1. tetragonal gallium(III) sulfide (#109), holes: r²SCAN + spin-orbit coupling thermopower at 300 K for a doping level of 1e+18 cm⁻³ 600 μV/K, thermopower at 300 K for a doping level of 1e+19 cm⁻³ 403 μV/K, thermopower at 300 K for a doping level of 1e+20 cm⁻³ 218 μV/K, thermopower at 300 K for a doping level of 1e+21 cm⁻³ 76 μV/K
2. rhombohedral F6IrSc (#148), electrons: HSE06 + spin-orbit coupling thermopower at 300 K for a doping level of 1e+18 cm⁻³ -733 μV/K, thermopower at 300 K for a doping level of 1e+19 cm⁻³ -535 μV/K, thermopower at 300 K for a doping level of 1e+20 cm⁻³ -336 μV/K, thermopower at 300 K for a doping level of 1e+21 cm⁻³ -140 μV/K
3. Ge5SeS4 (C2/m), electrons: r²SCAN + spin-orbit coupling (remark: The undoped crystal's own electrons and holes change the coefficient by 10 μV/K or more up to 10¹⁹ per cm³ at 300 K, up to 10¹⁹ at 600 K and up to 10²⁰ at 900 K, and the second set's often at heavier doping and lower temperature too. Those values, of which some even have their sign reversed, hang on the gap, and on giving electrons and holes the same relaxation time. r2SCAN usually makes a gap too narrow. HSE06 gives these bands a gap of 0.14 eV) thermopower at 300 K for a doping level of 1e+18 cm⁻³ -7 μV/K, thermopower at 300 K for a doping level of 1e+19 cm⁻³ -171 μV/K, thermopower at 300 K for a doping level of 1e+20 cm⁻³ -97 μV/K, thermopower at 300 K for a doping level of 1e+21 cm⁻³ -39 μV/K
4. tetragonal ordered BaZr0.125Ti0.875O3 (#107), electrons: r²SCAN + spin-orbit coupling thermopower at 300 K for a doping level of 1e+18 cm⁻³ -528 μV/K, thermopower at 300 K for a doping level of 1e+19 cm⁻³ -330 μV/K, thermopower at 300 K for a doping level of 1e+20 cm⁻³ -135 μV/K, thermopower at 300 K for a doping level of 1e+21 cm⁻³ -26 μV/K
5. hexagonal CFKO3Zn (#188), holes: HSE06 + spin-orbit coupling thermopower at 300 K for a doping level of 1e+18 cm⁻³ 750 μV/K, thermopower at 300 K for a doping level of 1e+19 cm⁻³ 551 μV/K, thermopower at 300 K for a doping level of 1e+20 cm⁻³ 354 μV/K, thermopower at 300 K for a doping level of 1e+21 cm⁻³ 170 μV/K
6. rhombohedral tristrontium dibismuthide (#148), electrons: HSE06 + spin-orbit coupling thermopower at 300 K for a doping level of 1e+18 cm⁻³ -347 μV/K, thermopower at 300 K for a doping level of 1e+19 cm⁻³ -165 μV/K, thermopower at 300 K for a doping level of 1e+20 cm⁻³ -44 μV/K, thermopower at 300 K for a doping level of 1e+21 cm⁻³ -26 μV/K
7. rhombohedral NaO6Sr3Ta (#167), electrons: r²SCAN + spin-orbit coupling thermopower at 300 K for a doping level of 1e+18 cm⁻³ -633 μV/K, thermopower at 300 K for a doping level of 1e+19 cm⁻³ -435 μV/K, thermopower at 300 K for a doping level of 1e+20 cm⁻³ -243 μV/K, thermopower at 300 K for a doping level of 1e+21 cm⁻³ -85 μV/K
8. spinel zinc rhodium oxide, holes: r²SCAN + spin-orbit coupling (remark: The undoped crystal's own electrons and holes change the coefficient by 10 μV/K or more up to 10¹⁸ per cm³ at 900 K, and the second set's often at heavier doping and lower temperature too. Those values hang on the gap, and on giving electrons and holes the same relaxation time. r2SCAN usually makes a gap too narrow. HSE06 gives these bands a gap of 2.92 eV) thermopower at 300 K for a doping level of 1e+18 cm⁻³ 780 μV/K, thermopower at 300 K for a doping level of 1e+19 cm⁻³ 582 μV/K, thermopower at 300 K for a doping level of 1e+20 cm⁻³ 385 μV/K, thermopower at 300 K for a doping level of 1e+21 cm⁻³ 199 μV/K
9. orthorhombic Ba3Se7Th (#44), electrons: HSE06 + spin-orbit coupling thermopower at 300 K for a doping level of 1e+18 cm⁻³ -527 μV/K, thermopower at 300 K for a doping level of 1e+19 cm⁻³ -329 μV/K, thermopower at 300 K for a doping level of 1e+20 cm⁻³ -137 μV/K, thermopower at 300 K for a doping level of 1e+21 cm⁻³ -16 μV/K
10. rhombohedral calcium nitride bromide (#166), electrons: HSE06 + spin-orbit coupling thermopower at 300 K for a doping level of 1e+18 cm⁻³ -531 μV/K, thermopower at 300 K for a doping level of 1e+19 cm⁻³ -334 μV/K, thermopower at 300 K for a doping level of 1e+20 cm⁻³ -152 μV/K, thermopower at 300 K for a doping level of 1e+21 cm⁻³ -42 μV/K
11. orthorhombic Li14O14Pb3Rb2 (#71), electrons: r²SCAN + spin-orbit coupling thermopower at 300 K for a doping level of 1e+18 cm⁻³ -425 μV/K, thermopower at 300 K for a doping level of 1e+19 cm⁻³ -233 μV/K, thermopower at 300 K for a doping level of 1e+20 cm⁻³ -81 μV/K, thermopower at 300 K for a doping level of 1e+21 cm⁻³ -20 μV/K
12. Ca2ScGaS5 (Cmc21), holes: HSE06 + spin-orbit coupling thermopower at 300 K for a doping level of 1e+18 cm⁻³ 502 μV/K, thermopower at 300 K for a doping level of 1e+19 cm⁻³ 310 μV/K, thermopower at 300 K for a doping level of 1e+20 cm⁻³ 161 μV/K, thermopower at 300 K for a doping level of 1e+21 cm⁻³ 60 μV/K
13. NaYGeO4 (Pnma), electrons: r²SCAN + spin-orbit coupling thermopower at 300 K for a doping level of 1e+18 cm⁻³ -392 μV/K, thermopower at 300 K for a doping level of 1e+19 cm⁻³ -203 μV/K, thermopower at 300 K for a doping level of 1e+20 cm⁻³ -63 μV/K
14. monoclinic magnesium hydrogen selenite (#14), electrons: HSE06 + spin-orbit coupling thermopower at 300 K for a doping level of 1e+18 cm⁻³ -578 μV/K, thermopower at 300 K for a doping level of 1e+19 cm⁻³ -381 μV/K, thermopower at 300 K for a doping level of 1e+20 cm⁻³ -194 μV/K, thermopower at 300 K for a doping level of 1e+21 cm⁻³ -63 μV/K
15. tetragonal AgAs2In3S2 (#115), electrons: r²SCAN + spin-orbit coupling (remark: The undoped crystal's own electrons and holes change the coefficient by 10 μV/K or more up to 10¹⁸ per cm³ at 600 K and up to 10¹⁹ at 900 K, and the second set's often at heavier doping and lower temperature too. Those values hang on the gap, and on giving electrons and holes the same relaxation time. r2SCAN usually makes a gap too narrow) thermopower at 300 K for a doping level of 1e+18 cm⁻³ -129 μV/K, thermopower at 300 K for a doping level of 1e+19 cm⁻³ -47 μV/K
16. trigonal C2Cs2Pd (#164), electrons: HSE06 + spin-orbit coupling thermopower at 300 K for a doping level of 1e+18 cm⁻³ -556 μV/K, thermopower at 300 K for a doping level of 1e+19 cm⁻³ -364 μV/K, thermopower at 300 K for a doping level of 1e+20 cm⁻³ -196 μV/K, thermopower at 300 K for a doping level of 1e+21 cm⁻³ -68 μV/K
17. monoclinic Co2Nb4PdSe12 (#12), electrons: r²SCAN + spin-orbit coupling (remark: The undoped crystal's own electrons and holes change the coefficient by 10 μV/K or more up to 10²⁰ per cm³ at 300 K, up to 10²⁰ at 600 K and up to 10²⁰ at 900 K, and the second set's often at heavier doping and lower temperature too. Those values hang on the overlap, and on giving electrons and holes the same relaxation time. r2SCAN can close a real gap) thermopower at 300 K for a doping level of 1e+18 cm⁻³ -30 μV/K, thermopower at 300 K for a doping level of 1e+21 cm⁻³ -28 μV/K
18. tetragonal AgI2Tl (#140), holes: HSE06 + spin-orbit coupling thermopower at 300 K for a doping level of 1e+18 cm⁻³ 423 μV/K, thermopower at 300 K for a doping level of 1e+19 cm⁻³ 232 μV/K, thermopower at 300 K for a doping level of 1e+20 cm⁻³ 85 μV/K, thermopower at 300 K for a doping level of 1e+21 cm⁻³ 62 μV/K
19. GeSiS4 (I-4), electrons: HSE06 + spin-orbit coupling thermopower at 300 K for a doping level of 1e+18 cm⁻³ -506 μV/K, thermopower at 300 K for a doping level of 1e+19 cm⁻³ -310 μV/K, thermopower at 300 K for a doping level of 1e+20 cm⁻³ -133 μV/K, thermopower at 300 K for a doping level of 1e+21 cm⁻³ -38 μV/K
20. BaZnOSe (Cmcm), holes: HSE06 + spin-orbit coupling thermopower at 300 K for a doping level of 1e+18 cm⁻³ 463 μV/K, thermopower at 300 K for a doping level of 1e+19 cm⁻³ 270 μV/K, thermopower at 300 K for a doping level of 1e+20 cm⁻³ 108 μV/K, thermopower at 300 K for a doping level of 1e+21 cm⁻³ 32 μV/K
21. HP-potassium triborate, electrons: r²SCAN + spin-orbit coupling thermopower at 300 K for a doping level of 1e+18 cm⁻³ -437 μV/K, thermopower at 300 K for a doping level of 1e+19 cm⁻³ -243 μV/K, thermopower at 300 K for a doping level of 1e+20 cm⁻³ -86 μV/K
22. tetragonal As4BeGe2Zn (#121), holes: r²SCAN + spin-orbit coupling (remark: The undoped crystal's own electrons and holes change the coefficient by 10 μV/K or more up to 10¹⁹ per cm³ at 300 K, up to 10²⁰ at 600 K and up to 10²⁰ at 900 K, and the second set's often at heavier doping and lower temperature too. Those values, of which some even have their sign reversed, hang on the gap, and on giving electrons and holes the same relaxation time. r2SCAN can close a real gap. HSE06 gives these bands a gap of 0.37 eV) thermopower at 300 K for a doping level of 1e+18 cm⁻³ -37 μV/K, thermopower at 300 K for a doping level of 1e+19 cm⁻³ 147 μV/K, thermopower at 300 K for a doping level of 1e+20 cm⁻³ 98 μV/K, thermopower at 300 K for a doping level of 1e+21 cm⁻³ 37 μV/K
23. triclinic ordered Ba0.75Sr0.25MoO4 (#1), electrons: HSE06 + spin-orbit coupling thermopower at 300 K for a doping level of 1e+18 cm⁻³ -643 μV/K, thermopower at 300 K for a doping level of 1e+19 cm⁻³ -445 μV/K, thermopower at 300 K for a doping level of 1e+20 cm⁻³ -249 μV/K
24. orthorhombic Ag5BiSe4 (#71), electrons: HSE06 + spin-orbit coupling thermopower at 300 K for a doping level of 1e+18 cm⁻³ -467 μV/K, thermopower at 300 K for a doping level of 1e+19 cm⁻³ -269 μV/K, thermopower at 300 K for a doping level of 1e+20 cm⁻³ -84 μV/K, thermopower at 300 K for a doping level of 1e+21 cm⁻³ -40 μV/K